Calculated properties

Task: estimate the DFT (r2SCAN) result for Cu2(SO4)3 [R-3].
Answer: volume per atom 12.1 Å^3/atom

Task: estimate the DFT (PBEsol) result for Al4PAsSb2 [Pmm2].
Answer: calculated band gap 0.92 eV